{"formula": "hafnium dioxide (HfO2)", "sg": "Pca21", "case": "nearest-neighbor Va_Hf–Ti_Hf pair", "xc": "r²SCAN", "remark": "Ti_Hf–v_Hf(-4) may not be converged; Ti_Hf–v_Hf can rearrange into a lower defect", "transition level above valence band (-2/-4) [eV]": 1.10}
{"formula": "Sr2P6O17", "sg": "P21", "case": "point defect Gd_Sr, 2a site at (0.19, 0, 0.38)", "xc": "HSE06", "remark": "4f levels left out", "transition level above valence band (+1/-1) [eV]": 5.00, "transition level below conduction band (+1/-1) [eV]": 2.48}